First-principles data

ZrTi₂WN₆ in Pmm2, no. 25 was studied in r2SCAN meta-GGA, where its unit cell volume equals 100.4 Å³, its number of formula units Z equals 1 and its volume per atom equals 10.04 Å³.
Within r2SCAN+rVV10, TaNi₂Rh in I4/mmm, no. 139 is found to have a unit cell volume of 102.1 Å³, a number of formula units Z of 2 and a volume per atom of 12.76 Å³.
Within r2SCAN meta-GGA, PbCdSn2Se4 in C2/m is found to have a cell volume V (16 atoms) of 431.2 Å³.
Within DFT (PBE), Ti₈N in P3̄m1, no. 164 is found to have a cell volume (Z = 1) of 143.4 Å³.
Within TM, PdGaSn in F4̄3m, no. 216 is found to have a unit-cell volume of 236.6 Å³ and a number of formula units Z of 4.
Within r2SCAN+D3(BJ), chalcopyrite silver indium selenide in I4̄2d, no. 122 is found to have a volume of the conventional unit cell (16 atoms) of 441.6 Å³.
CaRh₂GaSi in I4mm, no. 107 was studied in rMS-RPBEl, where its unit cell volume (Z = 2) equals 176.2 Å³.
Within r2SCAN meta-GGA, CsRbSc₂Hf₆N₁₀ in Pm, no. 6 is found to have a unit cell volume of 269.4 Å³ and a number of formula units Z of 1.
TaNiGa₂ in P4/mmm, no. 123 was studied in HSE06 hybrid DFT, where its unit cell volume (Z = 1) equals 57.11 Å³.
YGe₃ in Cmcm, no. 63 was studied in MACE-MPA-0 (machine-learned potential), where its unit cell volume (16 atoms) equals 337.8 Å³.
Within DFT (PBEsol), M'-type lutetium tantalate is found to have a unit cell volume (12 atoms) of 141.6 Å³.
Within r2SCAN meta-GGA, LuRh₆SbAs₃ in P6̄m2, no. 187 is found to have a unit cell volume (Z = 1) of 177.2 Å³.
Within DFT (PBE), Co₂GaSn in P4/mmm, no. 123 is found to have a cell volume of 55.59 Å³ and a number of formula units Z of 1.
Within r2SCAN meta-GGA, NbAg in P4/nmm, no. 129 is found to have a cell volume V of 71.68 Å³ and a number of formula units Z of 2.
Th₂NiB₁₀ in Pbam, no. 55 was studied in r2SCAN meta-GGA, where its unit-cell volume equals 263.9 Å³ and its number of atoms in the cell equals 26.
Pb4Zn2Se5Te in P3m1 was studied in BEEF-vdW, where its volume of the unit cell (12 atoms) equals 423.7 Å³.
Zr₃Nb₅Pd₂ in Amm2, no. 38 was studied in DFT (PBEsol), where its unit cell volume (Z = 2) equals 360.6 Å³.
NaO (sodium peroxide) in P4₂/mmc, no. 131 was studied in DFT (PBE), where its unit-cell volume (4 atoms) equals 66.49 Å³.
Within r2SCAN meta-GGA, In₂Al₂AsSb₃ in R3m, no. 160 is found to have a unit cell volume (hexagonal axes) of 732.8 Å³, a number of formula units Z of 3 and a volume per atom of 30.53 Å³.
Within r2SCAN+rVV10, TlCuHfS₃ in Cmcm, no. 63 is found to have a volume of the conventional unit cell (Z = 4) of 501.6 Å³.
Within PET-OMat-S (machine-learned potential), VZnCd₂ in P4/mmm, no. 123 is found to have a conventional cell volume of 71.84 Å³ and a number of atoms in the cell of 4.
Within r2SCAN+U, Co₁₆SbO₃(TeO₃)₇F₁₆ in Pm, no. 6 is found to have a cell volume (Z = 1) of 802.6 Å³.
Within SevenNet-0 (machine-learned potential), VCo₂Ge in I4/mmm, no. 139 (remark: doubtful: it relaxed to a cell whose proportions differ from the given one's by over 8%) is found to have a unit cell volume (8 atoms) of 96.30 Å³.
Ba₂SrTe₃ in P3̄m1, no. 164 was studied in HSE06 hybrid DFT, where its unit cell volume (6 atoms) equals 249.4 Å³.
Within r2SCAN meta-GGA, Cu₄TeSe₅ in I4/m, no. 87 is found to have a unit-cell volume (20 atoms) of 372.5 Å³ and a volume per atom of 18.63 Å³.
Within r2SCAN meta-GGA, Na₂InBiCl₆ in R3, no. 146 is found to have a unit-cell volume (hexagonal axes, Z = 3) of 863.8 Å³.
Ti₂AgH₂ in I4/mmm, no. 139 was studied in rev-vdW-DF2, where its cell volume (10 atoms) equals 109.6 Å³ and its volume per atom equals 10.96 Å³.
Within r2SCAN+rVV10, KSc₅Hf₂Se₁₂ in C2/m, no. 12 is found to have a unit cell volume (40 atoms) of 1071 Å³.
Ca₂ZrTiO₆ in P4/mmm, no. 123 was studied in DFT (PBE), where its cell volume equals 130.2 Å³ and its number of atoms in the cell equals 10.
TiZn in P4/mmm was studied in r2SCAN meta-GGA, where its conventional cell volume (Z = 1) equals 30.40 Å³.
WO₃N₂H₄ in P3₂21, no. 154 was studied in r2SCAN+U+rVV10, where its conventional cell volume equals 263.1 Å³ and its number of atoms in the cell equals 30.
ZrAgZn2 in F-43m was studied in r2SCAN meta-GGA, where its unit cell volume equals 269.2 Å³ and its number of atoms in the cell equals 16.